Sn4Zn3BaO12 (Im-3, #204) by r2SCAN meta-GGA => specific heat capacity at constant volume c_V (T = 298 K) 0.394 J g⁻¹ K⁻¹
Li2NaPO4 (Pnma, #62) by r2SCAN meta-GGA => specific heat capacity at constant volume c_V (T = 298 K) 1.02 J g⁻¹ K⁻¹
Sn3Mg2O8 (P63mc, #186) by r2SCAN meta-GGA => specific heat capacity at constant volume c_V (T = 298 K) 0.453 J g⁻¹ K⁻¹
K2SO3 (P-3m1) by r2SCAN meta-GGA => specific heat capacity at constant volume c_V (T = 298 K) 0.739 J g⁻¹ K⁻¹
In2BaF8 (C2/m, #12) by r2SCAN meta-GGA => specific heat capacity at constant volume c_V (T = 298 K) 0.458 J g⁻¹ K⁻¹
CoZnMgF6 (P-31c, #163) by r2SCAN+U => specific heat capacity at constant volume c_V (T = 298 K) 0.721 J g⁻¹ K⁻¹
Sm2O2Se (P-3m1, #164) by r2SCAN meta-GGA => specific heat capacity at constant volume c_V (T = 298 K) 0.264 J g⁻¹ K⁻¹
Cu2Na2Si4O11 (P-1, #2) by r2SCAN meta-GGA => specific heat capacity at constant volume c_V (T = 298 K) 0.693 J g⁻¹ K⁻¹